First-principles data

crystal, symmetry, system, method, remark, result
VRuAs, F-43m, holes, r2SCAN+SOC, "The undoped crystal's own electrons and holes change the coefficient by 10 μV/K or more up to 10¹⁹ per cm³ at 600 K and up to 10²⁰ at 900 K, and the second set's often at heavier doping and lower temperature too. Those values, of which some even have their sign reversed, hang on the gap, and on giving electrons and holes the same relaxation time. r2SCAN usually makes a gap too narrow. HSE06 gives these bands a gap of 1.08 eV", highest power factor over relaxation time (300 K) 28 ×10¹⁰ W/(m K² s); highest power factor over relaxation time (600 K) 77 ×10¹⁰ W/(m K² s); highest power factor over relaxation time (900 K) 120 ×10¹⁰ W/(m K² s)
Ba2Ge5N8, "Pmn21, no. 31", CB electrons, HSE06+SOC, -, "highest power factor over relaxation time (with a coefficient of at least 100 microvolt per K, 900 K) 11 ×10¹⁰ W/(m K² s)"
AsNaZn, "P4/nmm, no. 129", CB electrons, r2SCAN+SOC, "The undoped crystal's own electrons and holes change the coefficient by 10 μV/K or more up to 10¹⁸ per cm³ at 900 K, and the second set's often at heavier doping and lower temperature too. Those values hang on the gap, and on giving electrons and holes the same relaxation time. r2SCAN usually makes a gap too narrow", "highest power factor over relaxation time (with a coefficient of at least 100 microvolt per K, 300 K) 6.9 ×10¹⁰ W/(m K² s); highest power factor over relaxation time (with a coefficient of at least 100 microvolt per K, 600 K) 16 ×10¹⁰ W/(m K² s); highest power factor over relaxation time (with a coefficient of at least 100 microvolt per K, 900 K) 54 ×10¹⁰ W/(m K² s)"
C3Lu2N6, "R-3c, no. 167", CB electrons, HSE06+SOC, -, highest power factor over relaxation time (300 K) 19 ×10¹⁰ W/(m K² s); highest power factor over relaxation time (600 K) 25 ×10¹⁰ W/(m K² s); highest power factor over relaxation time (900 K) 29 ×10¹⁰ W/(m K² s)
AlIn2Sb3, "I-4m2, no. 119", holes in the valence band, r2SCAN+SOC, "The undoped crystal's own electrons and holes change the coefficient by 10 μV/K or more up to 10¹⁹ per cm³ at 900 K, and the second set's often at heavier doping and lower temperature too. Those values hang on the gap, and on giving electrons and holes the same relaxation time. r2SCAN usually makes a gap too narrow. HSE06 gives these bands a gap of 0.70 eV", highest power factor over relaxation time (300 K) 4.6 ×10¹⁰ W/(m K² s); highest power factor over relaxation time (600 K) 15 ×10¹⁰ W/(m K² s); highest power factor over relaxation time (900 K) 29 ×10¹⁰ W/(m K² s)
Sc2SiO4(CO3), P-1, holes, r2SCAN+SOC, "The holes are so heavy that they may hop rather than move in bands, which the calculation assumes", highest power factor over relaxation time (300 K) 9.5 ×10¹⁰ W/(m K² s); highest power factor over relaxation time (600 K) 10 ×10¹⁰ W/(m K² s); highest power factor over relaxation time (900 K) 9.5 ×10¹⁰ W/(m K² s)
HgP2, P63/mmc, holes, r2SCAN+SOC, "The undoped crystal's own electrons and holes change the coefficient by 10 μV/K or more up to 10¹⁹ per cm³ at 600 K and up to 10²⁰ at 900 K, and the second set's often at heavier doping and lower temperature too. Those values, of which some even have their sign reversed, hang on the gap, and on giving electrons and holes the same relaxation time. r2SCAN usually makes a gap too narrow. HSE06 gives these bands a gap of 0.27 eV", "highest power factor over relaxation time (with a coefficient of at least 100 microvolt per K, 300 K) 60 ×10¹⁰ W/(m K² s)"
Cu2MoTe4, "I-42m, no. 121", holes in the valence band, HSE06+SOC, -, "highest power factor over relaxation time (with a coefficient of at least 100 microvolt per K, 600 K) 16 ×10¹⁰ W/(m K² s)"
tetragonal FOY, "P4/nmm, no. 129", holes in the valence band, HSE06+SOC, -, highest power factor over relaxation time (300 K) 50 ×10¹⁰ W/(m K² s); highest power factor over relaxation time (600 K) 82 ×10¹⁰ W/(m K² s); highest power factor over relaxation time (900 K) 97 ×10¹⁰ W/(m K² s)
S3Sr, "P-421m, no. 113", CB electrons, r2SCAN+SOC, -, highest power factor over relaxation time (300 K) 17 ×10¹⁰ W/(m K² s); highest power factor over relaxation time (600 K) 44 ×10¹⁰ W/(m K² s); highest power factor over relaxation time (900 K) 67 ×10¹⁰ W/(m K² s)
AgZn2InS4, I-42m, holes, HSE06+SOC, -, "highest power factor over relaxation time (with a coefficient of at least 100 microvolt per K, 300 K) 15 ×10¹⁰ W/(m K² s)"
Cu6NbS8Ta, "P-4m2, no. 115", holes in the valence band, r2SCAN+SOC, -, highest power factor over relaxation time (300 K) 15 ×10¹⁰ W/(m K² s); highest power factor over relaxation time (600 K) 34 ×10¹⁰ W/(m K² s); highest power factor over relaxation time (900 K) 43 ×10¹⁰ W/(m K² s)
β-Si2Sr, -, holes in the valence band, r2SCAN+SOC, "The undoped crystal's own electrons and holes change the coefficient by 10 μV/K or more up to 10²¹ per cm³ at 300 K, up to 10²¹ at 600 K and up to 10²¹ at 900 K, and the second set's often at heavier doping and lower temperature too. Those values, of which some even have their sign reversed, hang on the overlap, and on giving electrons and holes the same relaxation time. r2SCAN can close a real gap. HSE06 gives these bands no gap", highest power factor over relaxation time (300 K) 0.020 ×10¹⁰ W/(m K² s)
Zn4SeS3, R3m, holes, r2SCAN+SOC, -, highest power factor over relaxation time (300 K) 3.7 ×10¹⁰ W/(m K² s); highest power factor over relaxation time (600 K) 10 ×10¹⁰ W/(m K² s); highest power factor over relaxation time (900 K) 19 ×10¹⁰ W/(m K² s)
As3Be2PSi2, "C2, no. 5", holes in the valence band, r2SCAN+SOC, -, "highest power factor over relaxation time (with a coefficient of at least 100 microvolt per K, 300 K) 9.6 ×10¹⁰ W/(m K² s); highest power factor over relaxation time (with a coefficient of at least 100 microvolt per K, 600 K) 37 ×10¹⁰ W/(m K² s)"
CuLaP2Zn, "P3m1, no. 156", holes in the valence band, HSE06+SOC, -, highest power factor over relaxation time (300 K) 8.9 ×10¹⁰ W/(m K² s); highest power factor over relaxation time (600 K) 31 ×10¹⁰ W/(m K² s); highest power factor over relaxation time (900 K) 60 ×10¹⁰ W/(m K² s)
Ag2MgSnTe4, I-4, electrons, r2SCAN+SOC, "The undoped crystal's own electrons and holes change the coefficient by 10 μV/K or more up to 10¹⁸ per cm³ at 600 K and up to 10¹⁹ at 900 K, and the second set's often at heavier doping and lower temperature too. Those values hang on the gap, and on giving electrons and holes the same relaxation time. r2SCAN usually makes a gap too narrow. HSE06 gives these bands a gap of 0.89 eV", highest power factor over relaxation time (300 K) 5.0 ×10¹⁰ W/(m K² s); highest power factor over relaxation time (600 K) 14 ×10¹⁰ W/(m K² s); highest power factor over relaxation time (900 K) 22 ×10¹⁰ W/(m K² s)
O5SbV, "C2/c, no. 15", CB electrons, r2SCAN+SOC, -, highest power factor over relaxation time (300 K) 4.9 ×10¹⁰ W/(m K² s); highest power factor over relaxation time (600 K) 13 ×10¹⁰ W/(m K² s); highest power factor over relaxation time (900 K) 22 ×10¹⁰ W/(m K² s)
Bi2MgSe4, R-3m, electrons, r2SCAN+SOC, "The undoped crystal's own electrons and holes change the coefficient by 10 μV/K or more up to 10¹⁸ per cm³ at 600 K and up to 10¹⁹ at 900 K, and the second set's often at heavier doping and lower temperature too. Those values hang on the gap, and on giving electrons and holes the same relaxation time. r2SCAN usually makes a gap too narrow. HSE06 gives these bands a gap of 0.51 eV", highest power factor over relaxation time (300 K) 2.5 ×10¹⁰ W/(m K² s); highest power factor over relaxation time (600 K) 8.0 ×10¹⁰ W/(m K² s); highest power factor over relaxation time (900 K) 15 ×10¹⁰ W/(m K² s)
BO3PSr3, "P63/mmc, no. 194", CB electrons, r2SCAN+SOC, -, "highest power factor over relaxation time (with a coefficient of at least 100 microvolt per K, 300 K) 14 ×10¹⁰ W/(m K² s)"
ScIn(BO3)2, R-3, electrons, r2SCAN+SOC, -, highest power factor over relaxation time (300 K) 14 ×10¹⁰ W/(m K² s); highest power factor over relaxation time (600 K) 28 ×10¹⁰ W/(m K² s); highest power factor over relaxation time (900 K) 34 ×10¹⁰ W/(m K² s)
Au2B2S3Se, "C2, no. 5", CB electrons, HSE06+SOC, -, highest power factor over relaxation time (300 K) 6.6 ×10¹⁰ W/(m K² s); highest power factor over relaxation time (600 K) 26 ×10¹⁰ W/(m K² s); highest power factor over relaxation time (900 K) 51 ×10¹⁰ W/(m K² s)
PtS2, R-3m, electrons, r2SCAN+SOC, -, highest power factor over relaxation time (300 K) 33 ×10¹⁰ W/(m K² s); highest power factor over relaxation time (600 K) 97 ×10¹⁰ W/(m K² s); highest power factor over relaxation time (900 K) 150 ×10¹⁰ W/(m K² s)
CaO4Rh2, "Fd-3m, no. 227", holes in the valence band, HSE06+SOC, -, highest power factor over relaxation time (300 K) 16 ×10¹⁰ W/(m K² s); highest power factor over relaxation time (600 K) 20 ×10¹⁰ W/(m K² s); highest power factor over relaxation time (900 K) 23 ×10¹⁰ W/(m K² s)